InGaSe3 (C2/m) / TPSSh / calculated largest energy gap near the Fermi level 1.342 eV / calculated HOMO-LUMO energy gap ΔEHL 1.342 eV
Cu2FeSiSe4 (Fmm2), neutral Se vacancy (site 1 of 2), 32-atom cell / PBE0 / calculated largest energy gap near the Fermi level 1.677 eV / calculated HOMO-LUMO energy gap ΔEHL 1.677 eV / M_tot per cell 0.000 Bohr magnetons / largest atomic spin magnetic moment 3.505 Bohr magnetons